Computed values

TM run on In3AlNAs3 [P3m1] finished: unit cell volume = 186.0 Å³, number of formula units Z = 1, volume per atom = 23.26 Å³
HSE06 hybrid DFT run on LaPtGa3 [I4mm] finished: unit cell volume (Z = 2) = 201.3 Å³
mBEEF run on MgPt2Ni [Cmmm] finished: unit cell volume (8 atoms) = 109.9 Å³, volume per atom = 13.74 Å³
HSE06 hybrid DFT run on sodium beryllium borate fluoride [R32] finished: unit cell volume (hexagonal axes, 27 atoms) = 291.9 Å³
r²SCAN+rVV10 run on DySbTe2Se [R3m] finished: unit cell volume (hexagonal axes) = 470.6 Å³, number of atoms in the cell = 15
DFT (PBE) run on CSi5 [I-4m2] finished: unit cell volume (12 atoms) = 201.1 Å³
PBE+U run on Cr2O3 [R-3c] finished: unit cell volume (hexagonal axes) = 300.6 Å³, number of formula units Z = 6, volume per atom = 10.02 Å³
DFT (PBEsol) run on Cd5STe4 [I-4] finished: unit cell volume = 640.0 Å³, number of atoms in the cell = 20
SevenNet-0 (machine-learned potential) run on Ga2AsSb [R3m] finished: unit cell volume (hexagonal axes) = 642.8 Å³, number of formula units Z = 6, volume per atom = 26.78 Å³
PET-OMAD-S (machine-learned potential) run on Cd2SSe [P4/mmm] finished: unit cell volume = 84.33 Å³, number of formula units Z = 1
HSE06 hybrid DFT run on dicopper antimonide [Fm-3m] finished: unit cell volume = 221.4 Å³, number of atoms in the cell = 12, volume per atom = 18.45 Å³
DFT (PBE) run on ditantalum pentoxide [Cmmm] finished: unit cell volume = 198.3 Å³, number of atoms in the cell = 14
DFT (PBE) run on RuCo [Cmmm] finished: unit cell volume (4 atoms) = 51.84 Å³, volume per atom = 12.96 Å³
HSE06 hybrid DFT run on Ni3Pb [P6_3/mmc] finished: unit cell volume (Z = 2) = 105.8 Å³
PET-OMat-S (machine-learned potential) run on HfTiN2 [P4/mmm] finished: unit cell volume = 43.12 Å³, number of formula units Z = 1
SevenNet-l3i5 (machine-learned potential) run on Cd2Sn2Se3Te [P4mm] finished: unit cell volume (8 atoms) = 218.7 Å³